{"compound": "Ba2Au4Ga3Si", "space_group": "P-4m2", "method": "r²SCAN", "electronic density of states at the Fermi level N(E_F) [per eV per atom]": 0.55}
{"compound": "Cr5Os", "space_group": "P4/mmm", "method": "r²SCAN", "electronic density of states at the Fermi level N(E_F) [per eV per atom]": 0.50}
{"compound": "NbCo₄Ir", "space_group": "F4̄3m, No. 216", "method": "r²SCAN", "electronic density of states at the Fermi level N(E_F) [per eV per atom]": 0.81}
{"compound": "Ca₃YZr₂N₆", "space_group": "C2/m, No. 12", "method": "r²SCAN", "electronic density of states at the Fermi level N(E_F) [per eV per atom]": 0.52}
{"compound": "Ti2FeAl3", "space_group": "P63/mmc", "method": "r²SCAN", "electronic density of states at the Fermi level N(E_F) [per eV per atom]": 0.70}
{"compound": "PdPt3Si4", "space_group": "Pm", "method": "r²SCAN", "electronic density of states at the Fermi level N(E_F) [per eV per atom]": 0.23}
{"compound": "YSi", "space_group": "Pnma, No. 62", "method": "r²SCAN", "electronic density of states at the Fermi level N(E_F) [per eV per atom]": 0.45}
{"compound": "Ti₁₂CuGa₃", "space_group": "P4/mmm, No. 123", "method": "r²SCAN", "electronic density of states at the Fermi level N(E_F) [per eV per atom]": 0.84}